Calculated properties

Task: estimate the rigid-ion Morse (force field) result for ordered Ge0.75Si0.25O2 in No. 71.
Answer: cell volume V (48 atoms) 439.0 Å³ and volume per atom 9.145 Å³

Q: What does DFT-r2SCAN give for NaHgIn4 in No. 65?
A: The unit cell volume (Z = 2) is 305.3 Å³.

Task: estimate the SOGGA result for SrCd5P4 in P-3m1.
Answer: unit cell volume 216.5 Å³ and number of formula units Z 1

Task: estimate the SevenNet-0 (machine-learned potential) result for Rb3K3Ag2O2 in P-4m2.
Answer: cell volume 332.2 Å³, number of atoms in the cell 10 and volume per atom 33.22 Å³

Task: estimate the DFT-PBE result for TaNbC2 in No. 187.
Answer: unit cell volume 91.79 Å³, number of formula units Z 2 and volume per atom 11.47 Å³

Q: What does DFT-r2SCAN give for Sn2GeSe3 in No. 15?
A: The volume of the unit cell (Z = 4) is 616.0 Å³.

Task: estimate the SevenNet-0 (machine-learned potential) result for FeNi2Se4 in C2/m.
Answer: conventional cell volume 232.5 Å³, number of atoms in the cell 14 and volume per atom 16.60 Å³

Q: What does MACE-MPA-0 (machine-learned potential) give for Li2CdSnSi2 in No. 160?
A: The unit cell volume (hexagonal axes, 18 atoms) is 367.3 Å³.

Q: What does DFT-r2SCAN give for LiSm2YTe5 in No. 70?
A: The unit cell volume (144 atoms) is 4836 Å³ and the volume per atom is 33.58 Å³.

Q: What does DFT-r2SCAN give for hexagonal YPdAl?
A: The volume of the conventional unit cell (9 atoms) is 178.6 Å³.

Q: What does DFT-r2SCAN give for Ni3Ag3Sn2 in No. 25?
A: The unit-cell volume (Z = 1) is 125.4 Å³.

Q: What does HISS give for Al6P2AsSb3 in No. 156?
A: The cell volume is 298.3 Å³, the number of formula units Z is 1 and the volume per atom is 24.86 Å³.

Task: estimate the MACE-MPA-0 (machine-learned potential) result for Sn3N4 in No. 62.
Answer: volume of the unit cell 361.9 Å³ and number of formula units Z 4

Q: What does MS2 give for ZrGe in Fm-3m?
A: The unit cell volume is 159.9 Å³ and the number of atoms in the cell is 8.

Q: What does PET-MAD-S 1.6+D3(BJ) (machine-learned potential) give for Mg6SeSTe4 in C222?
A: The volume of the unit cell (Z = 2) is 715.1 Å³.

Task: estimate the DFT-HSE06 result for Mg4SnTe5 in Imm2.
Answer: cell volume V 716.5 Å³ and number of atoms in the cell 20

Task: estimate the PET-OMAD-S (machine-learned potential) result for Al5N3PBi in No. 160.
Answer: unit cell volume (hexagonal axes) 455.5 Å³ and number of atoms in the cell 30

Task: estimate the DFT-HSE06 result for CuPt2AgAl4 in No. 47.
Answer: unit cell volume (Z = 1) 116.6 Å³

Task: estimate the DFT-PBEsol result for chalcopyrite MgSiN2 in No. 122.
Answer: conventional cell volume 169.8 Å³ and number of atoms in the cell 16

Q: What does MACE-MPA-0 (machine-learned potential) give for K2VNbO6 in No. 225?
A: The unit cell volume (Z = 4) is 494.4 Å³.

Task: estimate the DFT-r2SCAN result for Mg4TiSnO8 in No. 2.
Answer: unit cell volume 169.6 Å³, number of atoms in the cell 14 and volume per atom 12.11 Å³

Q: What does DFT-PBEsol give for MgNiB in No. 62?
A: The unit cell volume is 137.6 Å³, the number of atoms in the cell is 12 and the volume per atom is 11.47 Å³.

Q: What does DFT-PBEsol give for Al3Nb3As8 in P-6?
A: The volume of the conventional unit cell is 322.7 Å³, the number of atoms in the cell is 14 and the volume per atom is 23.05 Å³.

Task: estimate the DFT-r2SCAN result for cubic Ti3Sb.
Answer: volume of the conventional unit cell 143.4 Å³ and number of formula units Z 2

Task: estimate the DFT-PBEsol result for IrRhAl6 in No. 187.
Answer: unit cell volume (8 atoms) 114.0 Å³

Task: estimate the DFT-r2SCAN result for Ti2AlGeSbTe in No. 115.
Answer: cell volume V (12 atoms) 231.8 Å³

Task: estimate the r2SCAN+U result for TlCeCoF6 in No. 163.
Answer: cell volume (18 atoms) 342.9 Å³ and volume per atom 19.05 Å³

Q: What does DFT (LDA) give for Li2AgBi in Fm-3m?
A: The volume of the conventional unit cell (Z = 4) is 274.7 Å³.

Q: What does DFT-PBEsol give for MoGaO3 in No. 15 (remark: not the ground state)?
A: The conventional cell volume is 512.8 Å³ and the number of atoms in the cell is 40.

Task: estimate the DFT-HSE06 result for BaV2O2F8 in P-1.
Answer: unit cell volume 221.9 Å³ and number of atoms in the cell 13

Task: estimate the DFT-PBEsol result for Mg3Hg3Se2Te4 in No. 156.
Answer: unit cell volume (12 atoms) 379.0 Å³

Q: What does r2SCAN+rVV10 give for TlPb3S4 in Pmmm?
A: The unit-cell volume (8 atoms) is 205.8 Å³ and the volume per atom is 25.72 Å³.